First-principles data

- La2Pd4AgGe3 (P-4m2): DFT (r2SCAN) atomic volume 20 Å³ per atom
- monoclinic Cu2P3O10 (P2_1/m): DFT (r2SCAN) saturation magnetisation μ_0M_s 0.21 T, spin polarization P at the Fermi energy -100 %
- Nb8Co (I4/mmm): DFT (r2SCAN) incompressibility 177 GPa
- KAgHfTe2Se (P21/m), F on Te's site, site 2e at 0.78 0.25 0.06: DD-RSH-CAM (+/0) defect level above the top of the valence band 0.76 eV, (+/0) defect level below the bottom of the conduction band 0.03 eV